Calculations on Sn in place of Si at the interface of C54-TiSi2(111) on Si(001) (1.12×10¹⁴ per cm²) with HSE06 (remark: an idealized interface; the same calculation in r2SCAN failed its lab check) yield an energy change on moving the impurity from the main interface site to a substitutional site in the silicon interior of 0.48 eV, a relative energy (Si site in the 3rd Si atomic layer vs. main interface site) of 0.26 eV, an energy for Si-site substitution in the second atomic layer of Si with respect to the main interfacial site of 0.00 eV and an E_bulk − E_interface for a substitutional dopant on the Si site of C54-TiSi2, with E_interface taken at the main interface site of 1.30 eV.
Calculations on ZnSb2 (P41212, No. 92) with HSEsol yield a computed electronic band gap of 1.34 eV.
Calculations on ZnTiMo(PO4)3 (R3c) with r2SCAN+U yield a hole eff. mass (c direction) of 43 m_0.
Calculations on Bi2CuIrO6 (P21/c, No. 14) with r2SCAN yield a computed E_gap with SO coupling of 0.00 eV.